Calculated properties

Q: What does r2SCAN-L give for tetragonal Ba1 Sr5 in P4/mmm?
A: The cell volume V is 335.0 Å³ and the number of formula units Z is 1.

Task: estimate the HSE06 result for Co3Ni in Pm-3m.
Answer: volume of the conventional unit cell 44.31 Å³ and number of atoms in the cell 4

Q: What does r2SCAN+D3(BJ)-ATM give for rhombohedral Al4 C1 Cl6 O1 in R3m?
A: The volume of the conventional unit cell (hexagonal axes, Z = 3) is 946.8 Å³ and the volume per atom is 26.30 Å³.

Q: What does r2SCAN give for Sc6GaN7 in R-3?
A: The unit cell volume (hexagonal axes, Z = 3) is 467.5 Å³.

Task: estimate the r2SCAN result for La2MgAl3 in P63/mmc.
Answer: conventional cell volume 283.3 Å³ and number of atoms in the cell 12

Task: estimate the PET-OMat-S (machine-learned potential) result for hexagonal Al2 P1 Ti6 in P-62m.
Answer: unit cell volume (9 atoms) 147.2 Å³

Q: What does r2SCAN give for monoclinic C2 Cr2 Mo1 W1 in Pm?
A: The unit cell volume is 66.68 Å³ and the number of atoms in the cell is 6.

Q: What does r2SCAN+U+rVV10 give for Li7CdMn6S7Br7 in R3?
A: The conventional cell volume (hexagonal axes) is 1965 Å³ and the number of atoms in the cell is 84.

Task: estimate the LDA result for YIG garnet.
Answer: cell volume V (160 atoms) 1766 Å³ and volume per atom 11.04 Å³

Task: estimate the PBEsol result for InGa2AlPN3 in Cm.
Answer: unit cell volume (Z = 2) 225.9 Å³

Q: What does PET-OMat-S (machine-learned potential) give for monoclinic P6 Pb2 Si1 Zn3 in C2?
A: The conventional cell volume is 544.0 Å³ and the number of formula units Z is 2.

Q: What does r2SCAN give for ullmannite-type IrSbSe?
A: The cell volume V is 241.7 Å³ and the number of formula units Z is 4.

Q: What does r2SCAN give for tetragonal Ba2 Hf1 O6 Zr1 in P4/mmm?
A: The cell volume V is 147.2 Å³, the number of formula units Z is 1 and the volume per atom is 14.72 Å³.

Q: What does HSE06 give for monoclinic NaBiTi2O6 (bismuth sodium titanate) in C2/c?
A: The unit-cell volume (40 atoms) is 633.3 Å³.

Q: What does r2SCAN give for tetragonal Ir1 Ru1 V1 Zn1 in P4/nmm?
A: The volume of the conventional unit cell is 106.9 Å³, the number of formula units Z is 2 and the volume per atom is 13.36 Å³.

Task: estimate the r2SCAN result for InRuO4 in P21/c.
Answer: cell volume 140.6 Å³ and number of formula units Z 2

Task: estimate the PBEsol result for tetragonal Hf3 O8 Zr1 in P-42m.
Answer: conventional cell volume 131.3 Å³ and number of atoms in the cell 12

Q: What does r2SCAN give for tetragonal Nb2 O3 Sr1 in I4/mmm?
A: The unit cell volume (Z = 12) is 1024 Å³.

Q: What does r2SCAN give for tetragonal Cu1 In4 in I4/mmm?
A: The conventional cell volume (Z = 2) is 224.5 Å³ and the volume per atom is 22.45 Å³.

Task: estimate the PBEsol result for trigonal Al3 In2 N9 Sc3 Y1 in P31m.
Answer: volume of the unit cell 195.8 Å³ and number of formula units Z 1

Task: estimate the r2SCAN+rVV10 result for Ni2(m-dobdc) (C8H2Ni2O6).
Answer: unit-cell volume (hexagonal axes) 3854 Å³, number of formula units Z 9 and volume per atom 23.79 Å³

Q: What does r2SCAN+rVV10 give for orthorhombic Br1 I1 O4 Ta2 in Amm2?
A: The volume of the conventional unit cell is 289.0 Å³ and the number of formula units Z is 2.

Task: estimate the MACE-MPA-0 (machine-learned potential) result for monoclinic C3 Ge2 in Cm.
Answer: unit cell volume 222.8 Å³ and number of atoms in the cell 20

Task: estimate the PBEsol result for Mn2InB2 in Cmmm.
Answer: volume of the unit cell 102.2 Å³ and number of atoms in the cell 10

Q: What does PET-OMat-S (machine-learned potential) give for tetragonal S1 Te4 Zn5 in I4/mmm?
A: The cell volume V is 482.6 Å³ and the number of atoms in the cell is 20.

Q: What does PET-OMat-S (machine-learned potential) give for Ta2VC3 in Immm?
A: The conventional cell volume (12 atoms) is 127.3 Å³ and the volume per atom is 10.61 Å³.

Q: What does HSE03 give for orthorhombic Ge2 Ni1 Y1 Zn1 in F222?
A: The cell volume V is 337.4 Å³ and the number of formula units Z is 4.

Task: estimate the r2SCAN result for cubic Cd1 Lu2 S4 in Fd-3m.
Answer: unit cell volume (Z = 8) 1359 Å³

Q: What does PET-OMat-S (machine-learned potential) give for tetragonal Nb3 Sc2 Zn1 in P4/mmm?
A: The volume of the conventional unit cell (Z = 1) is 114.7 Å³.

Task: estimate the r2SCAN result for triclinic Ag3 Au1 P6 in P-1.
Answer: unit-cell volume (Z = 1) 194.7 Å³

Task: estimate the PBEsol result for tetragonal Mg1 O4 Sn2 Zn1 in P4/mmm.
Answer: unit cell volume 106.1 Å³ and number of formula units Z 1

Q: What does rev-vdW-DF2 give for rhombohedral Au1 I6 Li1 Ta1 in R3?
A: The cell volume V (hexagonal axes, 27 atoms) is 899.5 Å³.